Simulation summary

r²SCAN run on Li₈Nb₂O₉ (P-1, No. 2) finished: highest polar longitudinal frequency = 830 cm-1